1. monoclinic K1 O15 P5 Pb2 [Pc, no. 7]: r²SCAN shifted to the HSE06 gap+SOC zero-frequency electronic refractive index 1.72, optical dielectric constant 2.97, real part of the complex refractive index at 589 nm 1.75, long-wavelength birefringence 0.013, birefringence (λ = 589 nm) 0.015, Abbe number 43